{"compound": "tetragonal bismuth uranium telluride BiUTe", "space_group": "P4/nmm, tetragonal", "method": "r2SCAN+rVV10", "real part of the dielectric constant at a wavelength of 633 nm": 5.5, "optical dielectric constant (imaginary part, 633 nm)": 5.3}
{"compound": "MgV2O6", "space_group": "C2/m", "system": "Mo on V's site", "method": "the study of a defect (r2SCAN, along one configuration coordinate)", "FWHM of the defect emission band at room temperature [eV]": 0.48, "Huang–Rhys parameter S of the defect center": 5.3}
{"compound": "C17H16O3S", "space_group": "P-1", "method": "r2SCAN+rVV10 shifted to the HSE06 gap", "refractive index at 589 nm nearly normal to the bc plane": 1.71, "589 nm refractive index along an indicatrix axis inclined at 15° to b": 1.85, "n at 589 nm along the indicatrix axis 14° from the crystallographic c axis": 2.01}
{"compound": "Li3CdGeP3", "space_group": "Cc", "system": "(11-2) surface", "method": "r2SCAN", "E_surf [J/m²]": 0.66}
{"compound": "CeOs4P12", "space_group": "Im-3", "method": "RPBE", "average volume per atom [Å3/atom]": 15.9}
{"compound": "tetragonal Sc-Pd-Pt compound ScPdPt6", "space_group": "P4/mmm, tetragonal", "method": "r2SCAN", "average QTAIM charge of Sc [e]": 1.72, "average QTAIM charge of Pd [e]": 0.15, "average QTAIM charge of Pt [e]": -0.31}
{"compound": "B20 MnSi", "method": "r2SCAN+DMFT at 600 K with a fixed double counting, paramagnetic", "DMFT gap in the paramagnetic phase [eV]": 0.0, "maximum instantaneous local moment along a single axis (DMFT) [Bohr magnetons]": 1.94, "largest long-time local moment (z component, paramagnetic DMFT) [Bohr magnetons]": 0.63, "observed": "band gap = 0 eV (a metal, no gap)"}
{"compound": "orthorhombic barium gallium germanide Ba3GaGe3", "space_group": "Imm2, orthorhombic", "method": "r2SCAN", "unscreened Drude plasma energy [eV]": 2.52, "lowest bare plasma energy over all polarisations [eV]": 0.84, "lowest volume plasmon energy Ep [eV]": 10.80, "fraction of incident sunlight absorbed by an opaque specimen [%]": 58, "VLT (10 nm film) [%]": 31, "hyperbolic bandwidth [eV]": 0.21}
{"compound": "Sr3Cu4Ag2", "space_group": "C2/m", "method": "r2SCAN", "real part of the dielectric constant at a wavelength of 633 nm": -6.3, "optical dielectric constant (imaginary part, 633 nm)": 12}
{"compound": "Cr(110) on B-ended ScB2(11−21) (aluminium diboride structure)", "method": "r2SCAN+rVV10", "reversible work per unit area to separate the interface into two free surfaces [J/m²]": 4.52, "W_adh (upper limit 2 × metal surface energy) [J/m²]": 4.52, "angle of contact [°]": 64, "interface spacing [Å]": 1.55}
{"compound": "triclinic Zn3P2O8", "space_group": "P-1, triclinic", "method": "PBEsol", "Voigt–Reuss–Hill shear modulus [GPa]": 37.34, "Young's modulus E in the Hill approximation [GPa]": 97.05, "Hill-averaged Poisson ratio": 0.300, "longitudinal sound speed in the polycrystalline material [km/s]": 5.452, "vt (polycrystal) [km/s]": 2.916}
{"compound": "TaP", "space_group": "I41md", "method": "PBEsol", "lowest zone-centre optic mode frequency (negative when imaginary) [cm-1]": 144.2}